DFT results

ScSbO3 (R-3) | DFT (r2SCAN) | ρ: 4.18 g cm⁻³ | E_compound − E_competing phases: 32 meV atom⁻¹ | cohesive energy: 5.60 eV atom⁻¹
MgSrSi (Pnma) | LAK | ρ: 3.06 g cm⁻³ | E_compound − E_competing phases: 20 meV atom⁻¹
FeSiF6 (P-1) | r²SCAN+U | ρ: 3.59 g cm⁻³
CuCsS (Cmcm) | r²SCAN+rVV10 | ρ: 3.76 g cm⁻³ | E_compound − E_competing phases: 51 meV atom⁻¹ | cohesive energy: 3.50 eV atom⁻¹
TiMo2AlC2 (P63/mmc) | DFT (r2SCAN) | ρ: 6.67 g cm⁻³ | E_compound − E_competing phases: 5 meV atom⁻¹ | cohesive energy: 6.31 eV atom⁻¹ | density of states at the Fermi energy: 0.48 per eV per atom
SrCuGa (P-6m2) | DFT (r2SCAN) | ρ: 5.16 g cm⁻³ | E_compound − E_competing phases: 57 meV atom⁻¹ | cohesive energy: 3.14 eV atom⁻¹ | density of states at the Fermi energy: 0.60 per eV per atom
Rb4UO5 (I4/m) | DFT (r2SCAN) | ρ: 4.62 g cm⁻³ | cohesive energy: 4.66 eV atom⁻¹
Cu3O4 (Fd-3m) | DFT (PBE) | ρ: 5.86 g cm⁻³ | E_compound − E_competing phases: 83 meV atom⁻¹ | cohesive energy: 3.72 eV atom⁻¹ | density of states at the Fermi energy: 0.64 per eV per atom
TaCBr (R-3m), without spin polarization | r²SCAN+rVV10 | ρ: 8.42 g cm⁻³ | cohesive energy: 6.37 eV atom⁻¹ | density of states at the Fermi energy: 0.03 per eV per atom
GaCdLi (Cmcm) | DFT (r2SCAN) | ρ: 5.96 g cm⁻³ | cohesive energy: 2.02 eV atom⁻¹ | density of states at the Fermi energy: 0.29 per eV per atom
ilmenite-type MgGeO3 (R-3) | DFT (r2SCAN) | ρ: 4.96 g cm⁻³ | E_compound − E_competing phases: 9 meV atom⁻¹ | cohesive energy: 5.16 eV atom⁻¹ [expt.: density 4.97 g/cm³ (ilmenite)]
Au3KPo2 (P-3m1) | r²SCAN+rVV10 | ρ: 9.02 g cm⁻³ | E_compound − E_competing phases: 141 meV atom⁻¹ | cohesive energy: 3.05 eV atom⁻¹
bismuth trichloride (R-3) | r²SCAN+D4 | ρ: 4.13 g cm⁻³ | E_compound − E_competing phases: 9 meV atom⁻¹ [expt.: BiCl3 (Pna21): density 4.75 g/cm³ (printed as specific gravity)]
V5B4S4 (C2/m) | DFT (PBE) | ρ: 4.72 g cm⁻³ | E_compound − E_competing phases: 44 meV atom⁻¹ | cohesive energy: 5.79 eV atom⁻¹ | density of states at the Fermi energy: 0.41 per eV per atom
Ta8W3Re5S2 (P4mm) | r²SCAN+rVV10 | ρ: 17.15 g cm⁻³ | E_compound − E_competing phases: 96 meV atom⁻¹ | cohesive energy: 8.12 eV atom⁻¹ | density of states at the Fermi energy: 0.41 per eV per atom
CaCoSi2 (Cmcm) | DFT (PBEsol) | ρ: 3.96 g cm⁻³ | density of states at the Fermi energy: 0.57 per eV per atom
HfCa2Se4 (I-42d) | DFT (r2SCAN) | ρ: 5.95 g cm⁻³ | E_compound − E_competing phases: 211 meV atom⁻¹ | cohesive energy: 4.73 eV atom⁻¹
PtRb2S7 (P21/m) | r²SCAN+rVV10 | ρ: 3.86 g cm⁻³ | cohesive energy: 3.46 eV atom⁻¹
Ga3In3P5As (Cm), superlattice with a 2 + 2 repeat | DFT (PBEsol) | ρ: 4.695 g cm⁻³ | mean nearest-neighbour (NN) spacing: 2.425 Å | unit-cell edge length a: 6.964 Å | lattice constant b: 12.06 Å | c-axis length: 13.39 Å | conventional unit cell angle β: 99.99 °
post-perovskite IrNaO3 | DFT (r2SCAN) | ρ: 7.84 g cm⁻³ | cohesive energy: 4.53 eV atom⁻¹ | density of states at the Fermi energy: 0.47 per eV per atom
W2TaMo (P4/mmm) | DFT (PBEsol) | ρ: 16.75 g cm⁻³ | mean nearest-neighbour (NN) spacing: 2.748 Å | unit-cell edge length a: 4.486 Å | c-axis length: 3.174 Å | mean distance between the molybdenum site and the 8 closest atoms: 2.748 Å
Na2PdH2 (I4/mmm) | DFT (r2SCAN) | ρ: 3.69 g cm⁻³ | E_compound − E_competing phases: -38 meV atom⁻¹ | cohesive energy: 2.51 eV atom⁻¹ | density of states at the Fermi energy: 0.07 per eV per atom
SbAsS3 (P21/c) | DFT (r2SCAN) | ρ: 3.59 g cm⁻³ | E_compound − E_competing phases: 12 meV atom⁻¹ | cohesive energy: 3.08 eV atom⁻¹ [expt.: density 3.92 g/cm³ (getchellite, measured specific gravity)]
BaZnBF7 (P21) | r²SCAN+rVV10 | ρ: 4.57 g cm⁻³ | E_compound − E_competing phases: 61 meV atom⁻¹ | cohesive energy: 4.96 eV atom⁻¹